Computed values

RbNbO3 (P-1) / HSE06 / calculated energy gap 5.1 eV
triclinic Mg7FeV8O16 (P-1, #2) / HSE06 / calculated energy gap 3.0 eV